- Zr6CoAl2 (β1-K2UF6 type, P-62m, Z = 1, X-ray powder diffraction): cell volume (measured) 180.3 Å³